compound & symmetry & functional & result \\
\hline
SrLa3Ni2O8 & Amm2 & r2SCAN+U shifted to the HSE06 gap & refractive index n along [100] at λ = 589 nm 1.94; refractive index at 589 nm for light polarized along b 1.86; n (E ∥ c, λ = 589 nm) 2.28 \\
monoclinic YEuGe$_2$O$_7$ & C2 & r2SCAN shifted to the HSE06 gap & index of refraction at 589 nm for light polarized 14° from the c-axis 1.73; refractive index at 589 nm in a direction 26° from the a axis 1.77; refractive index at 589 nm for light polarized along b 1.77 \\
monoclinic ThSrNa$_2$Se$_4$ & P2/m & r2SCAN+rVV10 shifted to the HSE06 gap & refractive index at 589 nm in a direction 41° from the a axis 2.35; refractive index at 589 nm for light polarized along b 2.48; index of refraction at 589 nm for light polarized 22° from the c-axis 2.50 \\
trigonal Ir$_2$CaO$_6$ & P$\bar{3}$1m & r2SCAN shifted to the HSE06 gap & real part of the refractive index at 589 nm with the electric field perpendicular to c 3.03; n (E ∥ c, λ = 589 nm) 2.33 \\